First-principles data

tetragonal SrRu2As2 [No. 139] | PBEsol | unit-cell volume (10 atoms) 190.4 Å³ | volume per atom 19.04 Å³
rhombohedral Sc4RhCu2Ga [No. 166] | r2SCAN | conventional cell volume (hexagonal axes) 417.4 Å³ | number of atoms in the cell 24 | volume per atom 17.39 Å³
Pd3PtCu12 [P4/mmm] | r2SCAN | cell volume 198.6 Å³ | number of atoms in the cell 16
tetragonal BiOI [P4/nmm] | RPBE (remark: it relaxed far from the starting structure) | unit cell volume (6 atoms) 190.7 Å³ | volume per atom 31.79 Å³
C15 HfW2 [Fd-3m] | PBE | cell volume V 442.6 Å³ | number of formula units Z 8 | volume per atom 18.44 Å³
orthorhombic auric selenide [No. 43] | vdW-DF-C09 (remark: doubtful: it relaxed to a cell whose proportions differ from the given one's by over 8%) | cell volume 917.3 Å³ | number of formula units Z 8
cubic KSrAs [No. 216] | r2SCAN | cell volume (12 atoms) 434.3 Å³
orthorhombic Ge2Si [No. 31] | LDA | conventional cell volume 256.4 Å³ | number of formula units Z 4 | volume per atom 21.37 Å³
tetragonal La3O4Cl [No. 123] | r2SCAN | unit-cell volume 156.0 Å³ | number of formula units Z 1
trigonal MgBi [No. 164] | r2SCAN | unit cell volume 376.6 Å³ | number of formula units Z 6
monoclinic Hf4TiS10 [No. 12] | PBE+D3(BJ) | unit cell volume 625.4 Å³ | number of atoms in the cell 30 | volume per atom 20.85 Å³
tetragonal Ca2ZrSnO6 [No. 123] | rigid-ion Morse (force field) | unit cell volume 135.3 Å³ | number of formula units Z 1